We ran r2SCAN on PdTiCl6 (I212121, no. 24) and found that its net magnetic moment is 0.00 μB per formula unit.